Calculated properties

At the B3LYP level, Ti3SnO8 in P2/m shows a net magnetic moment μ of 0.00 μB/atom. According to DFT-r2SCAN, amorphous La-Ca-Ti alloy (30 at.% Ca and 26 at.% Ti, balance La) (remark: a learned potential made the glass; the alloy has partly unmixed) has a material density of 4.22 g/cc. At the r2SCAN+DMFT at 600 K with a fixed double counting level, NbCoPd₇ in Imm2 (double counting: fixed, bands: r2scan, kelvin: 600) shows a DMFT magnetic-ion character of the band-edge states (lesser of the two edge values, 0 if there is no gap or a broad band defines it) of 0.00 %. At the r2SCAN+D3(BJ)-ATM level, MgAs₂ in Pna2₁ shows a CBM effective mass of 0.47 m_0. According to r2SCAN+rVV10, AgNb₂PS₁₀ in C2/c has a 4d orbital population per Ag atom (occupied states) of 9.9, a centroid of the occupied Ag 4d PDOS (E_VBM = 0) of -3.39 eV, a 4d orbital population per Nb atom (occupied states) of 4.0, a centroid of the occupied Nb 4d PDOS (E_VBM = 0) of -3.16 eV, a 3p orbital population per P atom (occupied states) of 2.8 and a 3p orbital population per S atom (occupied states) of 4.3. According to DFT-HSE06, a defect pair of Sc substituting for Hf and H at an interstitial site in monoclinic HfO₂ (remark: shallow levels aren't counted) has a highest stable charge state q_max of 1 e and a q_min (most negative stable charge) of -2 e. At the r2SCAN+rVV10 level, Ca3BiTe in Cmce shows a √⟨u_a²⟩ of Te at 298 K of 0.131 Å, an rms displacement of Te along the b axis at 298 K of 0.090 Å and a root mean square atomic displacement (Te, ∥ c, 298 K) of 0.095 Å. According to DFT-r2SCAN, the (001) Mg₂Rh surface in I4/mmm (Mg termination above Rh) has a surface energy per unit area of 0.56 J/m².